Calculated properties

- monoclinic strontium copper ruthenium oxide (Sr$_6$CuRu$_2$O$_{12}$) (C2/m, monoclinic): r2SCAN+U magnetic moment per atom 0.00 μ_B/atom